First-principles data

* Y2Pt4PbGa (space group P-31m): SevenNet-l3i5 (machine-learned potential) volume of the unit cell (Z = 3) 488.4 Å³, volume per atom 20.35 Å³
* monoclinic TiIrO4 (space group P2_1/c, #14): GGA-PBEsol unit cell volume (Z = 2) 126.3 Å³, volume per atom 10.52 Å³
* hexagonal GeZnSSe (space group P-6m2, #187): rev-vdW-DF2 unit-cell volume 215.5 Å³, number of formula units Z 2, volume per atom 26.94 Å³
* tetragonal PdCu3 (space group I4/mmm, #139): GGA-PBEsol cell volume (8 atoms) 97.66 Å³, volume per atom 12.21 Å³
* rock-salt BaO (space group Fm-3m): MACE-MPA-0 (machine-learned potential) unit-cell volume (8 atoms) 174.8 Å³, volume per atom 21.84 Å³
* orthorhombic Ta3Nb3Ga2 (space group Pmm2, #25): GGA-PBEsol unit cell volume 134.6 Å³, number of formula units Z 1
* tetragonal WGeTi (space group I4mm, #107): r2SCAN meta-GGA cell volume 92.70 Å³, number of formula units Z 2, volume per atom 15.45 Å³
* tetragonal Y2Pd5Ge2 (space group P4/mmm, #123): r2SCAN meta-GGA unit-cell volume 159.2 Å³, number of formula units Z 1
* orthorhombic Hf4CN (space group Cmmm, #65): SevenNet-0 (machine-learned potential) cell volume V 191.9 Å³, number of formula units Z 2
* tetragonal Co2IrPd6Pt (space group P4/nmm, #129): r2SCAN meta-GGA cell volume 283.6 Å³, number of atoms in the cell 20
* orthorhombic MoSe3 (space group Cmcm, #63): rVV10 unit-cell volume 406.9 Å³, number of formula units Z 4
* triclinic MgZn3Cd2S4Se2 (space group P1, #1): HSE06 hybrid DFT volume of the conventional unit cell (12 atoms) 277.6 Å³, volume per atom 23.13 Å³
* rhombohedral CdTiO3: GGA-PBEsol cell volume (hexagonal axes) 351.3 Å³, number of formula units Z 6
* cubic HfCu2Zn (space group Fm-3m, #225): r2SCAN meta-GGA unit cell volume 229.0 Å³, number of formula units Z 4
* orthorhombic PbCdOF2 (space group Cmcm, #63): r2SCAN+rVV10 unit-cell volume (Z = 4) 308.4 Å³
* Ba3CoN2O (space group P4/mmm): DFT-LDA volume of the unit cell 140.9 Å³, number of formula units Z 1
* hexagonal YNbSe2Te2 (space group P-6m2, #187): rev-vdW-DF2 volume of the conventional unit cell 162.6 Å³, number of atoms in the cell 6
* orthorhombic Fe2Pt3 (space group Fdd2, #43): r2SCAN meta-GGA volume of the conventional unit cell 578.4 Å³, number of formula units Z 8, volume per atom 14.46 Å³
* rhombohedral BiGeTe3 (space group R-3, #148): r2SCAN meta-GGA volume of the unit cell (hexagonal axes, Z = 6) 1070 Å³
* cubic GdNiSb: PET-OMat-S (machine-learned potential) cell volume (Z = 4) 262.8 Å³
* hexagonal Mn3TlTe3 (space group P6_3/m, #176): SevenNet-l3i5 (machine-learned potential) unit-cell volume (Z = 2) 332.9 Å³, volume per atom 23.78 Å³
* hexagonal Y3Mg3Rh2Ga (space group P-62m, #189): r2SCAN meta-GGA unit cell volume (Z = 1) 190.7 Å³
* Mg4InGaNb2N8 (space group Pm): MACE-MPA-0 (machine-learned potential) cell volume 219.2 Å³, number of formula units Z 1
* monoclinic CsPbTaO5 (space group C2/m, #12): r2SCAN meta-GGA unit cell volume 555.2 Å³, number of formula units Z 4